Within PBEsol, Al2Li (space group P4/nmm) is found to have a density ρ of 1.89 g/cm3 and an electronic density of states at the Fermi level N(EF) of 0.32 per eV per atom.
BaCd2Mg7 (space group P6/mmm) was studied in r2SCAN, where its density ρ equals 3.47 g/cm3, its crystal binding energy relative to isolated atoms equals 1.70 eV/atom and its electronic density of states at the Fermi level N(EF) equals 0.33 per eV per atom.
Within r2SCAN, Na5Li2Hg (space group P4/nmm) is found to have a density ρ of 2.32 g/cm3, an energy above the convex hull of competing phases of 22 meV per atom, a crystal binding energy relative to isolated atoms of 1.23 eV/atom and an electronic density of states at the Fermi level N(EF) of 0.42 per eV per atom.
Within r²SCAN+rVV10, KBi(IO3)4 (space group P21212) is found to have a density ρ of 5.75 g/cm3, an energy above the convex hull of competing phases of -6 meV per atom and a crystal binding energy relative to isolated atoms of 3.14 eV/atom.
Ag2FeGeSe4 (space group Pmn21) was studied in r2SCAN, where its density ρ equals 5.53 g/cm3, its energy above the convex hull of competing phases equals 16 meV per atom and its crystal binding energy relative to isolated atoms equals 3.32 eV/atom.
ScGaO3 (space group R-3) was studied in PBE, where its density ρ equals 4.93 g/cm3, its energy above the convex hull of competing phases equals 58 meV per atom and its crystal binding energy relative to isolated atoms equals 5.85 eV/atom.
Within r2SCAN, Co7Ge (space group Im-3m) is found to have a density ρ of 8.92 g/cm3, a crystal binding energy relative to isolated atoms of 4.63 eV/atom and an electronic density of states at the Fermi level N(EF) of 0.78 per eV per atom.
BaCu2Sb2 (space group I4/mmm) was studied in r²SCAN+rVV10, where its density ρ equals 7.23 g/cm3, its energy above the convex hull of competing phases equals 7 meV per atom, its crystal binding energy relative to isolated atoms equals 3.77 eV/atom and its electronic density of states at the Fermi level N(EF) equals 0.23 per eV per atom.
BaIr2Si2 (space group I4/mmm) was studied in PBEsol, where its density ρ equals 9.81 g/cm3 and its electronic density of states at the Fermi level N(EF) equals 0.24 per eV per atom.
rock-salt LaS (space group Fm-3m) was studied in r2SCAN, where its density ρ equals 5.56 g/cm3, its energy above the convex hull of competing phases equals -132 meV per atom, its crystal binding energy relative to isolated atoms equals 5.88 eV/atom and its electronic density of states at the Fermi level N(EF) equals 0.59 per eV per atom. Experiment gives it a density of 5.61 g/cm³ (cubic, 298 K) and a cohesive energy of 281.16 kcal/mol.
Cu2RbS4V (space group Ama2) was studied in r²SCAN+rVV10, where its density ρ equals 3.67 g/cm3, its energy above the convex hull of competing phases equals -20 meV per atom and its crystal binding energy relative to isolated atoms equals 4.27 eV/atom.
ordered Ta0.5Nb0.5P (space group Pc) was studied in PBEsol, where its density ρ equals 8.992 g/cm3, its average nearest-neighbor distance equals 2.513 angstrom, its unit-cell parameter a equals 4.688 angstrom, its lattice parameter b equals 4.688 angstrom, its lattice parameter c equals 6.111 angstrom and its conventional unit-cell parameter β equals 112.6 degrees.